Computed values

calcium strontium orthosilicate (space group P2_1/m) by r²SCAN -> electron m* (∥ b) 0.44 m_0, electron m* at 8° relative to the c axis 0.55 m_0, electron eff. mass (8° off the (100) normal) 0.60 m_0
K3AuSn4 (space group Pmmn) by r²SCAN -> me*[100] 0.21 m_0, electron effective mass along c 0.37 m_0, electron m* (∥ b) 1.2 m_0
Na2PbUBr8 (space group P2/m) by r2SCAN+U -> effective mass of electrons in the [101] direction 4.6 m_0
Ba2AcSbO6 (space group C2/m) by r²SCAN -> electron effective mass at 13° from the normal to the ab plane 0.41 m_0, electron m* (∥ b) 0.42 m_0, me* (13° from [100]) 0.45 m_0
KMnAlH6 (space group P-6m2) by r²SCAN -> mn* parallel to the (001) plane 2.8 m_0, electron effective mass along c 1.8 m_0
Lu(CO3)(OH) (space group P2_12_12_1) by r²SCAN -> electron m* (∥ b) 4.2 m_0, electron effective mass along c 5.3 m_0, me*[100] 5.5 m_0
LaTbS3 (space group Pnma) by r²SCAN -> electron m* (∥ b) 0.44 m_0, electron effective mass along c 0.48 m_0, me*[100] 0.50 m_0
LaCeSe2F2 (space group P4mm) by r²SCAN -> mn* parallel to the (001) plane 0.46 m_0, electron effective mass along c 1.4 m_0